{"formula": "antiperovskite AlGd3C", "case": "-3.6% biaxial strain in the (001) plane", "xc": "DFT-PBEsol", "softest optical mode frequency at q = 0 (negative if unstable) [cm⁻¹]": -159.4}
{"formula": "Cs2SeBr6", "sg": "Fm-3m", "xc": "DFT-r2SCAN", "softest optical mode frequency at q = 0 (negative if unstable) [cm⁻¹]": 39.23, "average κL at 300 K [W m⁻¹ K⁻¹]": 0.480, "isotopically pure lattice thermal conductivity κ_pure at 300 K, averaged over x, y and z [W m⁻¹ K⁻¹]": 0.526}
{"formula": "tetragonal La3O4I", "sg": "P4/mmm, No. 123", "xc": "PET-MAD-S 1.6 (machine-learned potential)", "softest optical mode frequency at q = 0 (negative if unstable) [cm⁻¹]": 52.67}
{"formula": "orthorhombic Ca3BaS4", "sg": "Cmmm, No. 65", "case": "+3% shear strain between [001] and [100]", "xc": "DFT-PBEsol", "softest optical mode frequency at q = 0 (negative if unstable) [cm⁻¹]": 85.53, "relative permittivity εr (electronic contribution, averaged over directions)": 5.226, "mean long-wavelength refractive index": 2.286}
{"formula": "tetragonal Rh2MnTi", "sg": "P4/mmm, No. 123", "xc": "DFT-PBEsol", "softest optical mode frequency at q = 0 (negative if unstable) [cm⁻¹]": 139.5}
{"formula": "Rh2In3", "sg": "P-3m1", "xc": "DFT (LDA)", "softest optical mode frequency at q = 0 (negative if unstable) [cm⁻¹]": 108.6}
{"formula": "tetragonal CrHf4", "sg": "I4/m, No. 87", "case": "at 6 GPa", "xc": "DFT-PBEsol", "softest optical mode frequency at q = 0 (negative if unstable) [cm⁻¹]": 37.59}
{"formula": "tetragonal Cu2TiMg", "sg": "P4/mmm, No. 123", "xc": "DFT-PBEsol", "softest optical mode frequency at q = 0 (negative if unstable) [cm⁻¹]": 141.3}